DFT results

At the r2SCAN+rVV10 level, Ac2Cl2Ge in No. 164 (at 300 K) shows a median MFP of heat-carrying phonons of 43 nm, a median group velocity of heat-carrying phonons of 1.9 km/s and a median τ_ph (heat carriers) of 20 ps.
According to r²SCAN, As2CoZr6 in No. 189 has a phonon cutoff energy of 30 meV.